DFT-PBE run on Hf4O13Ta2 (P-1) finished: cell volume V (19 atoms) = 219.3 Å³, volume per atom = 11.54 Å³
r2SCAN+D3(BJ) run on Al2B4N5P (R3) finished: cell volume V (hexagonal axes) = 394.5 Å³, number of formula units Z = 3, volume per atom = 10.96 Å³
MS2 run on cubic Laves phase Cr2Nb finished: cell volume V = 328.2 Å³, number of atoms in the cell = 24
DFT-r2SCAN run on YRu2P2 (I4/mmm) finished: cell volume V = 156.0 Å³, number of atoms in the cell = 10
r2SCAN+rVV10 run on Au2Hg3S4 (Pban) finished: cell volume V = 454.0 Å³, number of formula units Z = 2
DFT-HSE06 run on BrHN2Sr4 (R-3m) finished: cell volume V (hexagonal axes, 24 atoms) = 531.1 Å³
DFT-r2SCAN run on AsInPt5 (P4/mmm) finished: cell volume V = 114.9 Å³, number of atoms in the cell = 7
DFT-r2SCAN run on Be3P4SeSn2 (F222) finished: cell volume V (120 atoms) = 2334 Å³
r2SCAN0+SOC run on CaMg7O8 (P3m1) finished: cell volume V = 195.0 Å³, number of formula units Z = 1, volume per atom = 12.19 Å³
DFT-r2SCAN run on Sn3Sr5 (P6_3/mcm) finished: cell volume V = 621.1 Å³, number of formula units Z = 2
DFT-r2SCAN run on NbP2 (C2/m) finished: cell volume V (Z = 4) = 193.1 Å³
PET-OMAD-S+D3(BJ) (machine-learned potential) run on HgNaSe (C2/m) finished: cell volume V (Z = 4) = 292.4 Å³
GFN1-xTB (tight binding) run on TaNbW2S4Se4 (P-6m2) finished: cell volume V (12 atoms) = 209.0 Å³
r2SCAN+rVV10 run on BiClH2Na6 (R3) finished: cell volume V (hexagonal axes) = 616.8 Å³, number of formula units Z = 3, volume per atom = 20.56 Å³
DFT-PBE run on NaCuHfN2 (P-4m2) finished: cell volume V (Z = 1) = 79.03 Å³, volume per atom = 15.81 Å³
DFT-PBEsol run on BaSr3Rh2H10 (Pmm2) finished: cell volume V = 223.3 Å³, number of atoms in the cell = 16
DFT-PBE run on CaLaON (P21/c) finished: cell volume V = 268.5 Å³, number of formula units Z = 4, volume per atom = 16.78 Å³
DFT-HSE06 run on O5Sr4Zn (I4) finished: cell volume V (20 atoms) = 316.7 Å³
r2SCAN+rVV10 run on CsIr4Ga2Si2 (I4/mmm) finished: cell volume V (Z = 2) = 343.8 Å³
DFT-PBE run on alpha-BW (I4_1/amd) finished: cell volume V = 167.6 Å³, number of formula units Z = 8
r2SCAN+SOC run on Ta4C3P (R-3m) finished: cell volume V (hexagonal axes) = 295.8 Å³, number of formula units Z = 3
DFT-r2SCAN run on Hf2SnSiO8 (I-4m2) finished: cell volume V = 283.9 Å³, number of atoms in the cell = 24
DFT-r2SCAN run on LiS4Sc3 (Cmmm) finished: cell volume V = 281.4 Å³, number of atoms in the cell = 16, volume per atom = 17.59 Å³
DFT-r2SCAN run on Al2CuTi3 (P-3m1) finished: cell volume V = 92.95 Å³, number of formula units Z = 1
DFT-PBEsol run on N4Si2Sn (Pm) finished: cell volume V = 170.6 Å³, number of formula units Z = 2, volume per atom = 12.19 Å³
r2SCAN+rVV10 run on hexagonal K3Sb finished: cell volume V (Z = 2) = 336.1 Å³
HSE06+D3(BJ) run on ordered GeS1.5Se0.5 (P-3m1) finished: cell volume V = 233.5 Å³, number of atoms in the cell = 12, volume per atom = 19.46 Å³
PET-OMat-S (machine-learned potential) run on HfSi6W2 (C2/m) finished: cell volume V = 261.5 Å³, number of formula units Z = 2
DFT-r2SCAN run on Ba3MoO7Zn (Cmcm) finished: cell volume V (48 atoms) = 709.9 Å³
DFT-PBE run on A15 IrMo3 finished: cell volume V (Z = 2) = 124.4 Å³
DFT-PBEsol run on Ge4NiPd2Pt (Pm) finished: cell volume V = 122.1 Å³, number of formula units Z = 1
MACE-MPA-0 (machine-learned potential) run on MgO6Zn5 (Cm) finished: cell volume V = 296.8 Å³, number of atoms in the cell = 24, volume per atom = 12.37 Å³